rhombohedral Mg3BeS2Se2 (space group R3m)
functional: PET-MAD-S 1.6+D3(BJ) (machine-learned potential)
elastic constant C44: 16.73 GPa
Poisson's ratio (Hill average): 0.332
longitudinal speed of sound in a polycrystal: 5.521 km/s
transverse speed of sound in a polycrystal: 2.768 km/s
elastic Debye temperature: 330.6 K

Ca2SnSe2S (space group Imm2)
functional: DFT-LDA
transverse speed of sound in a polycrystal: 2.811 km/s
elastic Debye temperature: 320.8 K

monoclinic Y3NdS6 (space group P21/m)
functional: HSE06 hybrid DFT
electronic permittivity: 5.96
refractive index: 2.44
birefringence: 0.042
reflectance below the gap: 0.175
electronic polarisability: 35.4 Å³ per formula unit

cubic calcium nitride fluoride (space group Fd-3m)
functional: r2SCAN meta-GGA
static dielectric constant: 17.0

Sb2TeSe2 (space group C2/m)
functional: rev-vdW-DF2
formation energy: -0.20 eV per atom

Fe(IO3)3 (space group P63), at 600 K
functional: r2SCAN meta-GGA
cubic forces at classical thermal displacements percent of harmonic: 24
four phonon percent of heat carrying phonons scattering: 17
tunnelling percent of conductivity: 48

amorphous Zr61Nb20Hf19 oxide
functional: r2SCAN meta-GGA
remark: a learned potential made the glass
static dielectric constant: 23.683

orthorhombic VAg3S2Te2 (space group Cmm2)
functional: PET-MAD-S 1.6 (machine-learned potential)
volume: 30.0 Å³ per atom

ferroelectric lithium tantalate, (0001)-plane biaxial strain: +4.5%
functional: HSE06 hybrid DFT
calculated smallest direct gap: 5.140 eV
measured: unstrained LiTaO3 (R3c): smallest direct gap 4.9 eV (298 K)

InGaZnO4 (space group R3m)
functional: mBJ
calculated smallest direct gap: 2.911 eV
measured: InGaZnO4 (R-3m): band gap 3.5 eV (single crystal)

Ag3Hg2In3Te8 (space group P-4), holes
functional: HSE06 with spin–orbit coupling
Seebeck coefficient at 900 K (doping 1e+18 per cm³): 26 μV/K
Seebeck coefficient at 900 K (doping 1e+19 per cm³): 375 μV/K
Seebeck coefficient at 900 K (doping 1e+20 per cm³): 208 μV/K
Seebeck coefficient at 900 K (doping 1e+21 per cm³): 75 μV/K

Ba2LaGeSe5 (space group Cmc21)
functional: r²SCAN+rVV10
quadrupole coupling size (Ge): 40.2 MHz
highest NQR line (Ge): 6.60 MHz